Crystal	Space group	Functional	Result
ZnSb2	P21/c, monoclinic	r²SCAN+rVV10	elastic constant (C46) 2.7 GPa
Sn2IrRhBa	P4/nmm, tetragonal	SevenNet-l3i5 (machine-learned potential)	volume 23.9 Å³/atom